Formula & Symmetry & Theory & Result \\
\hline
K2NaCoH6 & Fm-3m & r2SCAN meta-GGA & electrons per atom (filled shells, K 3p) 6.0; band centre from the valence band top (filled shells, K 3p) -13.11 eV; electrons per atom (filled shells, Co 3d) 7.9; band centre from the valence band top (filled shells, Co 3d) -0.54 eV; electrons per atom (filled shells, H 1s) 1.4; band centre from the valence band top (filled shells, H 1s) -2.43 eV \\
Ce2Pt4Si2P & Cm, No. 8 & r2SCAN meta-GGA & electrons per atom (filled shells, Si 3p) 2.8; band centre from the Fermi level (filled shells, Si 3p) -4.09 eV; electrons per atom (filled shells, P 3p) 3.7; band centre from the Fermi level (filled shells, P 3p) -4.62 eV \\
MnGeO & Pmn21, No. 31 & r2SCAN meta-GGA & electrons per atom (filled shells, O 2p) 5.1; band centre from the Fermi level (filled shells, O 2p) -5.50 eV \\
LiBaNb2O6F & I-4m2 & r2SCAN meta-GGA & electrons per atom (filled shells, Ba 5p) 5.9; band centre from the valence band top (filled shells, Ba 5p) -10.52 eV; electrons per atom (filled shells, Nb 4d) 2.6; band centre from the valence band top (filled shells, Nb 4d) -3.79 eV; electrons per atom (filled shells, O 2p) 4.9; band centre from the valence band top (filled shells, O 2p) -2.46 eV \\